Simulation summary

interface of GaAsP (P content 56.25%) with AlAsP (P content 31.25%) (substrate: GaAs(110)) by HSE06 + SOC -> conduction band step from GaAs0.4375P0.5625 to AlAs0.6875P0.3125 -0.164 eV, valence band step from AlAs0.6875P0.3125 to GaAs0.4375P0.5625 0.483 eV, calculated energy gap of GaAs0.4375P0.5625 1.66 eV, calculated energy gap of AlAs0.6875P0.3125 1.98 eV
interface of AlN with AlGaN (Al content 75%) (substrate: GaN(0001)) by HSE06 + SOC -> conduction band step from AlN to Al0.75Ga0.25N -0.446 eV, calculated energy gap of AlN 5.08 eV, calculated energy gap of Al0.75Ga0.25N 4.54 eV
PbZrO3/LaSc0.25Lu0.75O3 on LaSc0.25Lu0.75O3(001) by a dielectric-dependent hybrid + SOC (remark: this method failed a lab check: barrier for electrons) -> conduction band step from PbZrO3 to LaSc0.25Lu0.75O3 2.505 eV
interface of AlAs with InAlAs (In content 31.25%) (substrate: GaAs(001)) by HSE06 + SOC -> conduction band step from AlAs to In0.3125Al0.6875As 0.094 eV, valence band step from In0.3125Al0.6875As to AlAs -0.312 eV, calculated energy gap of AlAs 1.971 eV, calculated energy gap of In0.3125Al0.6875As 1.754 eV
interface of β-(Al0.25Ga0.75)2O3 with β-Al0.5In0.25Ga1.25O3 (substrate: β-Ga2O3(−201)) by a dielectric-dependent hybrid + SOC -> conduction band step from β-(Al0.25Ga0.75)2O3 to β-Al0.5In0.25Ga1.25O3 -0.061 eV, calculated energy gap of β-(Al0.25Ga0.75)2O3 5.409 eV, calculated energy gap of β-Al0.5In0.25Ga1.25O3 5.183 eV
In0.875Ga0.125As/AlAs0.5Sb0.5 on In0.625Al0.375As(110) by HSE06 + SOC -> conduction band step from In0.875Ga0.125As to AlAs0.5Sb0.5 1.03 eV, valence band step from AlAs0.5Sb0.5 to In0.875Ga0.125As 0.152 eV, calculated energy gap of In0.875Ga0.125As 0.399 eV, calculated energy gap of AlAs0.5Sb0.5 1.58 eV
SrZrO3/PbSnO3 on PbSnO3(001) by a dielectric-dependent hybrid + SOC (remark: this method failed a lab check: barrier for electrons) -> conduction band step from SrZrO3 to PbSnO3 -1.866 eV
AlAs/In0.0625Ga0.9375As on GaAs(001) by HSE06 + SOC -> conduction band step from AlAs to In0.0625Ga0.9375As -0.168 eV, valence band step from In0.0625Ga0.9375As to AlAs -0.612 eV, calculated energy gap of AlAs 1.971 eV, calculated energy gap of In0.0625Ga0.9375As 1.191 eV
interface of InAsSb (Sb content 75%) with InGaSb (In content 68.75%) (substrate: In0.8125Ga0.1875Sb(001)) by HSE06 + SOC (remark: a layer has next to no gap) -> conduction band step from InAs0.25Sb0.75 to In0.6875Ga0.3125Sb 0.213 eV, valence band step from In0.6875Ga0.3125Sb to InAs0.25Sb0.75 -0.110 eV, calculated energy gap of InAs0.25Sb0.75 -0.090 eV, calculated energy gap of In0.6875Ga0.3125Sb 0.013 eV
interface of CdTe with Hg0.6875Zn0.125Cd0.0625Mg0.125Te (substrate: CdTe(001)) by HSE06 + SOC -> conduction band step from CdTe to Hg0.6875Zn0.125Cd0.0625Mg0.125Te -0.681 eV, valence band step from Hg0.6875Zn0.125Cd0.0625Mg0.125Te to CdTe -0.280 eV, calculated energy gap of CdTe 1.27 eV, calculated energy gap of Hg0.6875Zn0.125Cd0.0625Mg0.125Te 0.305 eV
SrTiO3/CaHfO3 on AgNbO3(001) by a dielectric-dependent hybrid + SOC (remark: this method failed a lab check: barrier for electrons) -> conduction band step from SrTiO3 to CaHfO3 2.60 eV
interface of InAlAs (In content 62.5%) with InAsP (P content 75%) (substrate: InP(001)) by HSE06 + SOC -> conduction band step from In0.625Al0.375As to InAs0.25P0.75 -0.170 eV, valence band step from InAs0.25P0.75 to In0.625Al0.375As 0.115 eV, calculated energy gap of In0.625Al0.375As 1.149 eV, calculated energy gap of InAs0.25P0.75 1.094 eV
In0.0625Al0.9375N/Al0.875Ga0.125N on AlN(0001) by HSE06 + SOC -> conduction band step from In0.0625Al0.9375N to Al0.875Ga0.125N 0.217 eV, calculated energy gap of In0.0625Al0.9375N 4.974 eV, calculated energy gap of Al0.875Ga0.125N 5.327 eV
interface of GaAsP (P content 56.25%) with Ge (substrate: Ge(110)) by HSE06 + SOC (remark: this method failed a lab check: barrier for electrons) -> conduction band step from GaAs0.4375P0.5625 to Ge -0.202 eV